First-principles data

Task: estimate the r²SCAN result for NiRh$_2$Te$_4$ in No. 12.
Answer: total magnetic moment per formula unit 0.00 μB

Task: estimate the GGA-PBEsol result for CrPt5 in P4/mmm.
Answer: net magnetic moment per formula unit 0.42 μB

Q: What does r²SCAN give for calcium-ferrite-type CaGa$_2$O$_4$ in No. 62?
A: The net moment per formula unit is 0.00 μB.

Task: estimate the r²SCAN result for WOsB in No. 46.
Answer: total spin moment 0.00 μB/formula unit

Q: What does r2SCAN+rVV10 give for Rb$_2$CoS$_2$ in No. 72?
A: The magnetic moment per formula unit is 0.00 μB.

Q: What does HSE give for ErBO3 in C2/c (remark: 4f moments left out)?
A: The total magnetic moment is 0.00 μB/formula unit.

Q: What does r2SCAN+rVV10 give for Y$_3$AsTe$_3$ in No. 11?
A: The total magnetic moment is 0.00 μB per formula unit.

Task: estimate the r2SCAN+rVV10 result for In$_2$Se$_3$ in No. 160.
Answer: magnetic moment 0.00 μB/formula unit

Task: estimate the r²SCAN result for Sc$_2$NiSi$_2$ in No. 71.
Answer: net magnetic moment 0.51 μB/formula unit

Q: What does r²SCAN give for Sr4VOsO8 in Cmmm (remark: another spin order may be lower)?
A: The magnetic moment is 2.49 μB/formula unit.

Task: estimate the r2SCAN+rVV10 result for Y$_3$SCl$_3$ in No. 148 (remark: the magnetic order is undecided).
Answer: magnetic moment per formula unit 0.00 μB

Q: What does r²SCAN give for Fe$_2$CoNi$_2$ in No. 166 (remark: another spin order may be lower)?
A: The total spin moment is 8.79 μB per formula unit.

Task: estimate the HISS result for Ti$_2$V$_2$GaS$_8$ in No. 44 (remark: other calculations of this phase find no net moment).
Answer: magnetic moment 5.00 μB/formula unit

Q: What does r²SCAN give for Sc$_6$Co$_2$In in No. 71?
A: The net moment is 0.12 μB per formula unit.

Q: What does r²SCAN give for BiCuS$_2$ in No. 36?
A: The net magnetic moment is 0.00 μB/formula unit.

Q: What does r²SCAN give for NaSr$_3$TaO$_6$ in No. 167?
A: The magnetic moment is 0.00 μB per formula unit.

Task: estimate the r²SCAN result for Yb$_2$Ga in No. 62.
Answer: magnetic moment 0.00 μB/formula unit

Task: estimate the DFT-LDA result for SrMn2Te3 in P-3m1 (remark: not the ground state).
Answer: net moment per formula unit 9.78 μB

Q: What does rSCAN give for FeCoNi$_2$ in No. 65?
A: The magnetic moment per formula unit is 6.16 μB.

Task: estimate the r²SCAN result for Co$_{11}$Si$_{28}$ in No. 166.
Answer: total magnetic moment per formula unit 0.00 μB

Q: What does B3LYP give for NaTaO$_3$ in No. 167?
A: The total spin moment is 0.00 μB/formula unit.

Task: estimate the HSE result for SrBi$_2$O$_6$ in No. 162.
Answer: net moment 0.00 μB/formula unit

Task: estimate the r²SCAN result for InSnBr3 in Pnma.
Answer: net magnetic moment 0.00 μB per formula unit

Q: What does r2SCAN+rVV10 give for YV6Sn6 in P6/mmm?
A: The magnetic moment is 0.00 μB per formula unit.